Computed values

BEEF-vdW gives UAu2Si2 in P4/nmm (remark: not the ground state) an enthalpy of formation of -0.17 eV atom⁻¹.
WC predicts that a (10-10)-cut slab of platinum (thickness ~10 Å, Rh replacing the outermost Pt atoms) has a computed E_gap of 0.00 eV.
r²SCAN gives Mg5ZnGa in P4/mmm a density of electronic states at ε_F of 0.35 per eV per atom.
r2SCAN with HSE06's shift predicts that amorphous Hf87Sc8Si5 oxide (remark: a learned potential made the glass) has a computed Tauc gap of 5.454 eV and a n(633 nm) of 2.075.